Sr2Mg4AgAu3 in P-4m2 by DFT (r2SCAN) -> visible transmittance T_vis at a film thickness of 10 nm 37 %, width of the hyperbolic frequency range 0.00 eV, average imaginary part of the interband relative permittivity (800–2500 nm) 43
Hf5MoN6 in C2/m by DFT (r2SCAN) -> visible transmittance T_vis at a film thickness of 10 nm 22 %, width of the hyperbolic frequency range 0.25 eV, average imaginary part of the interband relative permittivity (800–2500 nm) 19